Computed values

| formula | symmetry | system | theory | result |
|---|---|---|---|---|
| TaRuP | Pnma | (001) surface, ending in Ru over P | r2SCAN | outward displacement of the outermost Ru atoms relative to the slab centre -0.19 Å |
| zircon-type YVO4(100) covered by face-centered cubic Al(110) | - | - | r2SCAN+rVV10 | d_min (film–substrate) 1.82 Å; interface dipole -0.367 eV |
| CsNaOsO4 | I-4, tetragonal | - | r2SCAN | effective mass of electrons 6.90 m_e |
| Hf2Nb2WC5 | R-3m | - | PBEsol+DMFT | max. long-lived d moment (PM state) 0.000 Bohr magnetons; highest instantaneous on-site magnetic moment of the d electrons 1.652 Bohr magnetons; m*/m_band 1.024 |
| C8H13ClN4O3 | C2, monoclinic | - | r2SCAN+rVV10 | 46 component of the elastic stiffness tensor in Voigt notation -1.2 GPa |
| NaScS2 | R-3m, rhombohedral | - | r2SCAN | bulk modulus B0 57 GPa |
| Pb4Sn2VSbO13 | P21, monoclinic | temperature: 300 | r2SCAN | largest principal value of the r2SCAN BTE lattice thermal conductivity tensor at room temperature 1.35 W m-1 K-1; average LTC at room temperature excluding isotope scattering, from r2SCAN Boltzmann transport calculations 1.15 W m-1 K-1; proportion of heat-carrying phonon scattering due to four-phonon interactions in an r2SCAN BTE calculation at room temperature 15.9 %; thermal-conductivity-weighted median phonon mean free path at room temperature from r2SCAN BTE calculations 5.0 nm; r2SCAN phonon thermal conductivity in the a direction at room temperature from Boltzmann transport theory 0.99 W m-1 K-1; b-axis lattice thermal conductivity at room temperature from the Boltzmann transport equation with r2SCAN 1.35 W m-1 K-1 |
| Sr3Lu4O9 | R3, rhombohedral | at 600 K | r2SCAN | heat-carrier mean free path (median) 36 nm; median group speed of heat-conducting phonon modes 2.6 km/s; median phonon lifetime (heat-carrying modes) 8.9 ps |
| Th2Pd2In | P4/mbm, tetragonal | - | r2SCAN | Pd quadrupolar coupling constant CQ (absolute value) 197 MHz; frequency of the uppermost Pd NQR line 57.9 MHz; Vzz(In) 7.07 ×10²¹ V/m²; (Vxx − Vyy)/Vzz at the In site 0.00; In quadrupolar coupling constant CQ (absolute value) 132 MHz; frequency of the uppermost In NQR line 22.0 MHz |
| ErRu2P2 | I4/mmm | - | r2SCAN | minimum Ru–P interatomic distance 2.34 Å; minimum Er–P interatomic distance 3.08 Å |
| Al2NiCu2 | I4/mmm, tetragonal | - | PBEsol | heat of formation -0.40 eV per atom |
| Hf2Zr2Mn6InGa | R-3m, rhombohedral | - | r2SCAN | heat of formation -0.23 eV per atom |